Computed values

tetragonal NbSi2C3 (No. 119); PBEsol; bulk modulus: 207 GPa
IrSi on Ge(110); r2SCAN with HSE06 band edges; electron barrier: 0.62 eV; hole barrier: 0.03 eV
monoclinic Ca3AlN3 (No. 14), Li on the Ca site (LiCa), Wyck. 4e, frac. coords 0.35 0.72 0.8, defect's lowest-energy growth limit; r2SCAN with HSE06 band edges (remark: further charges may be stable); formation energy with Fermi level in mid gap: 0.39 eV
orthorhombic Mg5Ni6Al (No. 71); r²SCAN; nearest neighbours (Ni–Al): 2.48 Å; nearest neighbours (Mg–Ni): 2.56 Å
tetragonal BaPd4Ag8 (No. 139); r²SCAN; electrons per atom (filled shells, Ba 5p): 6.0; band centre from the Fermi level (filled shells, Ba 5p): -13.60 eV; electrons per atom (filled shells, Pd 4d): 9.5; band centre from the Fermi level (filled shells, Pd 4d): -2.33 eV; electrons per atom (filled shells, Ag 4d): 9.9; band centre from the Fermi level (filled shells, Ag 4d): -4.62 eV
Sr3SiO (Pnma), -1.2% biaxial strain in the (001) plane; PBEsol (remark: doubtful: the gap is so narrow that the bands may be inverted); hole mass (harmonic mean over directions): 0.113 m_e
triclinic ordered KI0.25Cl1.75 (No. 1); MS0 (remark: doubtful: it includes the strain energy of another functional's geometry); formation energy: -1.35 eV per atom
BaSrPb4O6 (Amm2); optB88-vdW (remark: doubtful: it includes the strain energy of another functional's geometry); formation energy: -1.82 eV per atom